Formula  Functional  Largest lasting moment of a d shell in the paramagnet [μB]  Largest instantaneous moment of a d shell [μB]
pyrochlore Mn<sub>2</sub>Sc<sub>2</sub>O<sub>7</sub>  PBEsol+DMFT  2.968  3.170